Calculated properties

Ni2Pd3 (I4/mmm), double counting: fixed, kelvin: 600 by PBEsol+DMFT at 600 K with a fixed double counting => percentage of magnetic-ion-derived states at the poorer edge of the DMFT gap Eg, reported as 0 if Eg is zero or set by a wide band 0.00 %
TiCrGe (Pnma), double counting: fixed, bands: pbesol, kelvin: 600 by PBEsol+DMFT at 600 K with a fixed double counting => percentage of magnetic-ion-derived states at the poorer edge of the DMFT gap Eg, reported as 0 if Eg is zero or set by a wide band 0.00 %